Calculated properties

According to DFT-r2SCAN, Co5Ga3 in Cmmm has a unit cell volume (Z = 2) of 185.3 Å³ and a volume per atom of 11.58 Å³.
According to PET-OMat (a learned potential that was trained on PBE), at its own relaxed structure and not DFT's, AlB2-type YB2 in P6/mmm has a unit cell volume (3 atoms) of 36.27 Å³.
At the DFT-r2SCAN level, Sc2Gd2Ge2O in No. 139 shows a unit cell volume (Z = 2) of 282.0 Å³.
According to DFT-r2SCAN, L11 PtCu in R-3m has a unit cell volume (hexagonal axes, 6 atoms) of 81.66 Å³.